First-principles data

We ran r2SCAN meta-GGA on As<sub>2</sub>CaMn<sub>2</sub> [P-3m1] (at 300 K) and found that its frequency at 50% cumulative lattice thermal conductivity is 68 cm^-1 and its frequency at 90% cumulative lattice thermal conductivity is 143 cm^-1.
We ran r2SCAN+U on V5O12 [C2] (at 300 K) and found that its frequency at 50% cumulative lattice thermal conductivity is 63 cm^-1 and its frequency at 90% cumulative lattice thermal conductivity is 667 cm^-1.
When BLa<sub>3</sub>O<sub>9</sub>W [P6<sub>3</sub>] (at 600 K) is calculated with r2SCAN meta-GGA, the frequency at 50% cumulative lattice thermal conductivity is 51 cm^-1 and the frequency at 90% cumulative lattice thermal conductivity is 428 cm^-1.
When beta-magnesium molybdate [C2/m] (at 300 K) is calculated with r2SCAN meta-GGA, the frequency at 50% cumulative lattice thermal conductivity is 64 cm^-1.
When Co2SiO4 [Pnma] (at 600 K) is calculated with r2SCAN+U, the frequency at 50% cumulative lattice thermal conductivity is 77 cm^-1 and the frequency at 90% cumulative lattice thermal conductivity is 221 cm^-1.
We ran r2SCAN+U on AuCuNiO<sub>4</sub> [Imma] (at 300 K) and found that its frequency at 50% cumulative lattice thermal conductivity is 52 cm^-1 and its frequency at 90% cumulative lattice thermal conductivity is 133 cm^-1.
We ran r2SCAN meta-GGA on garnet-type Ge<sub>3</sub>In<sub>2</sub>O<sub>12</sub>Sr<sub>3</sub> (at 300 K) and found that its frequency at 50% cumulative lattice thermal conductivity is 47 cm^-1 and its frequency at 90% cumulative lattice thermal conductivity is 148 cm^-1.
When marcasite iron ditelluride [Pnnm] (at 300 K) is calculated with r2SCAN meta-GGA, the frequency at 50% cumulative lattice thermal conductivity is 72 cm^-1 and the frequency at 90% cumulative lattice thermal conductivity is 141 cm^-1.
When Ba<sub>5</sub>Mn<sub>4</sub>O<sub>21</sub>Y<sub>8</sub> [I4/m] (at 600 K) is calculated with r2SCAN+U, the frequency at 50% cumulative lattice thermal conductivity is 47 cm^-1 and the frequency at 90% cumulative lattice thermal conductivity is 225 cm^-1.